DFT results

We ran PBEsol+SOC on Tl3Pu (space group Pm-3m) and found that its calculated band gap is 0.00 eV.

We ran DFT-PBEsol on the (110) surface of Ta3Mn (space group P4/mmm) (4.4 Å film) and found that its workfunction is 4.58 eV.